HfTi<sub>2</sub>TaNb<sub>2</sub>N<sub>6</sub> [Pmm2, no. 25] | PET-OMAD-S (machine-learned potential) | unit cell volume (Z = 1): 123.7 Å³